{"compound": "Ge(110) covered by Hf5Si3", "method": "r²SCAN", "specific interfacial energy [J/m^2]": 0.26}
{"compound": "BaZnOSe", "space_group": "Cmcm", "method": "r²SCAN", "zz component of the Ba electric-field-gradient tensor in its principal axis system [×10²¹ V/m²]": 6.17, "quadrupole asymmetry parameter for barium": 0.84, "unsigned quadrupole coupling constant (QCC) of Ba [MHz]": 35.2, "position of the highest-frequency peak in the barium NQR spectrum [MHz]": 19.6, "zz component of the Zn electric-field-gradient tensor in its principal axis system [×10²¹ V/m²]": -1.44, "quadrupole asymmetry parameter for zinc": 0.96}
{"compound": "YPdPtAl", "space_group": "P-3m1", "method": "r²SCAN", "elastic constant C11 [GPa]": 192, "elastic constant C12 [GPa]": 112, "elastic constant C13 [GPa]": 85.3, "elastic constant C33 [GPa]": 166, "elastic constant C44 [GPa]": 46.5, "elastic constant C14 [GPa]": -0.5}
{"compound": "schafarzikite-type MgSb2O4", "system": "Sb_Mg, at the defect's most favorable μ limit", "method": "r2SCAN with HSE06 band edges", "formation energy at the VBM for charge state +3 [eV]": -3.73, "formation energy at the VBM for charge state +2 [eV]": -1.65, "formation energy at the VBM for charge state +1 [eV]": -0.14, "formation energy at the VBM for charge state 0 [eV]": 3.06, "formation energy at the VBM for charge state -1 [eV]": 5.57}
{"compound": "Ag3NbSe2S2", "space_group": "Cmm2", "method": "r2SCAN+rVV10", "energy above the convex hull [meV/atom]": 60, "atomization energy per atom [eV atom⁻¹]": 3.95, "mass density [g cm⁻³]": 4.79}
{"compound": "GdB6 (gadolinium hexaboride)", "space_group": "Pm-3m", "method": "BLYP", "C33 [GPa]": 440, "C44 [GPa]": 54.5, "C66 [GPa]": 54.5, "experimental value": "C44 42 GPa (single crystal, 200 K, ultrasonic)"}
{"compound": "Cs2CdTe2", "space_group": "Ibam", "system": "at 300 K", "method": "r2SCAN+rVV10", "lattice thermal conductivity κ_L of an individual 100 nm crystallite along the a axis [W/m-K]": 0.40, "κ_L along b in a single 100 nm grain [W/m-K]": 0.37, "single-grain lattice thermal conductivity κ_l (c axis, 100 nm grain) [W/m-K]": 0.83}
{"compound": "Li3Zn2SbO6", "space_group": "C2/m", "system": "electron carriers", "method": "HSE06 with spin–orbit coupling", "thermoelectric power at 600 K and a carrier density of 1e+18 cm⁻³ [μV/K]": -473, "thermoelectric power at 600 K and a carrier density of 1e+19 cm⁻³ [μV/K]": -278, "thermoelectric power at 600 K and a carrier density of 1e+20 cm⁻³ [μV/K]": -110}
{"compound": "ScTiAl6", "space_group": "P4/mmm", "method": "r²SCAN", "atomic volume [Å^3/atom]": 16}
{"compound": "beta-CoSn3", "method": "r²SCAN", "shear modulus [GPa]": 47.3, "elastic modulus (E) [GPa]": 110, "mass density [g cm⁻³]": 8.19, "experimental value": "CoSn3 (phase not stated): Young's modulus 98 GPa"}
{"compound": "Zr2TiAu", "space_group": "P4/mmm", "system": "constrained to the Zr2TiCu lattice", "method": "r²SCAN", "calculated band gap E_g [eV]": 0.0}
{"compound": "BaAl3Si", "space_group": "I4mm", "method": "r2SCAN+rVV10", "net magnetic moment μ [Bohr magnetons per atom]": 0.0}
{"compound": "Ba2Mg6ZnIn", "space_group": "R-3m", "method": "r²SCAN", "ρλ product along the least favorable axis [×10⁻¹⁶ Ω m²]": 58.1}
{"compound": "Nb2Ru5Al", "space_group": "Pmmm", "method": "WC", "remark": "doubtful: it includes the strain energy of another functional's geometry", "formation energy per atom [eV atom⁻¹]": -0.2}
{"compound": "CaLaPd2As2", "space_group": "P-3m1", "system": "+3.6% uniaxial strain along [11-20], other dimensions held", "method": "PET-OMat-S (machine-learned potential)", "remark": "without LO-TO splitting", "highest-frequency Γ mode without LO–TO splitting [cm-1]": 188}
{"compound": "ErCrTeO6", "space_group": "P-31c", "system": "temperature: 300, mass of: Er, mass: 88.9", "method": "Boltzmann equation in r2SCAN+U, with Er's mass set to 88.9", "average phonon linewidth-to-frequency ratio at 300 K from the r2SCAN+U Boltzmann transport equation with the mass of one element modified [%]": 0.83, "κ_C/(κ_P + κ_C) at T = 300 K (phonon BTE, r2SCAN+U, mass substitution on one element) [%]": 2.65, "τ_4ph⁻¹/τ_tot⁻¹ of heat-carrying modes (300 K, BTE, r²SCAN+U, modified mass for one element) [%]": 2.5, "Λ_50 at 300 K (phonon BTE, r2SCAN+U, mass of one element changed) [nm]": 56.5}
{"compound": "Na2Rh2NpS6", "space_group": "C2/m", "method": "r²SCAN", "effective mass of holes in the b direction [mₑ]": 6.1, "hole effective mass at 4 degrees from the crystallographic a direction [mₑ]": 15}
{"compound": "ordered SrSe0.2S0.8", "space_group": "C2/m", "system": "V_S, site multiplicity 4, Wyckoff letter i, coordinates 0.4, 0, 0.1", "method": "r2SCAN+rVV10 with HSE06 band edges", "remark": "further charges may be stable", "zero-phonon line for electron capture in charge state +2 [eV]": 1.81, "relaxation energy for electron capture in charge state +2 [eV]": 0.50, "mean phonon energy of the q → q − 1 electron-capture transition with q = +2 [meV]": 22, "lower bound to the Huang-Rhys S factor for electron capture at a centre in charge state +2": 22.7, "classical ΔE_b for nonradiative electron capture at charge +2 [eV]": 0.86, "emission peak energy for radiative electron capture in charge state +2 [eV]": 1.31}
{"compound": "Sr3Pt4Zn7", "space_group": "C2/m", "method": "r²SCAN", "unscreened intraband plasma energy [eV]": 3.77, "lowest principal unscreened plasma frequency [eV]": 3.19, "energy of the lowest-lying plasmon [eV]": 11.91, "−Re(ε)/Im(ε) at a wavelength of 633 nm": 0.75, "total solar absorptance of an opaque surface [%]": 34, "luminous transmittance of a 10 nm thick film [%]": 32}
{"compound": "NaLi2NpBr8", "space_group": "P-1", "method": "r2SCAN+rVV10", "atomization energy per atom [eV atom⁻¹]": 3.24, "mass density [g cm⁻³]": 4.23}
{"compound": "CsLaMo2O8", "space_group": "P-3m1", "method": "HSE", "calculated band gap E_g [eV]": 5.7}
{"compound": "Hf3FeN", "space_group": "Cmcm", "method": "r²SCAN", "number of electrons in occupied 5d states per Hf atom": 2.9, "centre of gravity of the occupied Hf 5d states with respect to the Fermi energy [eV]": -2.23, "number of electrons in occupied 3d states per Fe atom": 6.8, "centre of gravity of the occupied Fe 3d states with respect to the Fermi energy [eV]": -1.85, "number of electrons in occupied 2p states per N atom": 4.1, "centre of gravity of the occupied N 2p states with respect to the Fermi energy [eV]": -4.95}
{"compound": "PrH3 (praseodymium trihydride)", "space_group": "Fm-3m", "method": "r2SCAN, harmonic", "r2SCAN wavenumber of the lowest Γ-point optical phonon (negative when imaginary) [cm-1]": -206, "highest q = 0 phonon frequency from the analytic part of the r2SCAN dynamical matrix [cm-1]": 998, "minimum r2SCAN phonon frequency at cell-doubling zone-boundary points (negative if imaginary) [cm-1]": -444, "frequency of the most unstable phonon mode from r2SCAN (negative, or 0 if all modes are stable) [cm-1]": -444, "highest lattice vibrational frequency from the r2SCAN meta-GGA [cm-1]": 1186}
{"compound": "FeSn4", "space_group": "P4/mmm", "method": "r²SCAN", "electronic density of states at the Fermi level N(E_F) [per eV per atom]": 0.35}
{"compound": "ScRhB4", "space_group": "Cmmm", "method": "r²SCAN", "mean Bader charge on scandium atoms [e]": 1.73, "mean Bader charge on rhodium atoms [e]": -0.17, "mean Bader charge on boron atoms [e]": -0.39}
{"compound": "cubic scandium oxide", "system": "O_i", "method": "HSE", "luminescence band width at 300 K for capture of an electron by the defect with charge +1 [eV]": 0.87}
{"compound": "AgZn2In2", "space_group": "P4/mbm", "method": "r²SCAN", "atomic volume [Å^3/atom]": 20}
{"compound": "Al2Si4O10(O2)", "space_group": "P-1", "method": "HSE", "calculated minimum vertical gap between the valence and conduction bands [eV]": 5.73}
{"compound": "LaNi2As2", "space_group": "P4/nmm", "method": "r²SCAN", "CIELAB lightness": 73, "CIELAB a*": -2, "CIELAB yellow-blue coordinate b*": 1, "chroma C*": 2}
{"compound": "YIn3N4", "space_group": "P3m1", "method": "r²SCAN", "maximum magnetic moment on an individual atom [Bohr magnetons]": 0.20, "volume magnetization μ_0M [T]": 0.00, "abs(P(E_F)) [%]": 62, "min(E_non-FM) − E_FM [meV per magnetic atom]": 8}
{"compound": "Zn2PbTe4", "space_group": "Fmm2", "method": "GGA-PBEsol", "average DOS within approximately ±0.4 eV of the Fermi level [states/eV per atom]": 0.354}
{"compound": "NaCdF3", "space_group": "R3c", "method": "r²SCAN", "median photon energy of the optical transitions [eV]": 12.83}